{"compound": "F6PdPt", "space_group": "P2_1/c", "method": "DFT-r2SCAN", "Pd magnetic moment [μ_B]": 1.38, "Pt magnetic moment [μ_B]": 0.06}
{"compound": "O26Si4Sr3Ta6", "space_group": "P-62m", "method": "DFT-r2SCAN", "magnitude of the Ta quadrupole coupling constant [MHz]": 1695, "highest NQR transition frequency for Ta [MHz]": 362, "Vzz at the Si nucleus [×10²¹ V/m²]": 0.29, "Si quadrupolar asymmetry parameter ηQ": 0.00}
{"compound": "AuGdLa2Mg3Pt2", "space_group": "Amm2", "method": "DFT-r2SCAN", "electronic DOS at the Fermi energy [per eV per atom]": 0.69}
{"compound": "lithium peroxide (Li2O2)", "space_group": "Pnma", "system": "at 300 K", "method": "DFT-r2SCAN", "median mean free path of heat carriers [nm]": 7.5, "median group speed of heat-conducting phonon modes [km s⁻¹]": 6.1, "median relaxation time of heat-carrying phonons [ps]": 1.3}
{"compound": "CaAl2SiO6", "space_group": "Cc", "system": "Ti on Al's site, site 4a at 0.3 0.4 0.97, in the growth that favours it most", "method": "r²SCAN with HSE06 band edges", "remark": "further charges may be stable", "formation energy E_f of the defect with charge +1 for a Fermi level at the top of the valence band [eV]": -3.61, "formation energy E_f of the defect with charge -1 for a Fermi level at the top of the valence band [eV]": 7.57, "formation energy E_f of the defect with charge -2 for a Fermi level at the top of the valence band [eV]": 13.56, "formation energy E_f of the defect with charge -3 for a Fermi level at the top of the valence band [eV]": 20.90}
{"compound": "ordered zinc-blende GeSi", "system": "interstitial Sn (Sn_i) diffusion, 2+ charge state", "method": "RPA+ on HSE06's orbitals", "remark": "In r2SCAN, at the highest saddle, a mostly empty level lies below the host's valence edge, so the defect may not quite hold this charge there; At the highest saddle the closed shell isn't the lowest electronic state; HSE06's gap at that k-point is only 0.46 eV in one structure, and the RPA is unsure at small gaps; The program warned of gap_may_close", "migration barrier in all three dimensions [eV]": 1.63}
{"compound": "BiMnVO5", "space_group": "P-1", "system": "Bi 4f7/2 core level", "method": "DFT-HSE06", "binding energy relative to the valence band maximum [eV]": 156.21}
{"compound": "monoclinic aluminum niobate", "space_group": "C2/m", "system": "Nb_i", "method": "DD-RSH-CAM", "ε(+5/+4) − Ev [eV]": 2.79, "Ec − ε(+5/+4) [eV]": 3.44, "ε(+4/+3) − Ev [eV]": 2.94, "Ec − ε(+4/+3) [eV]": 3.28, "ε(+3/+2) − Ev [eV]": 3.91, "Ec − ε(+3/+2) [eV]": 2.32}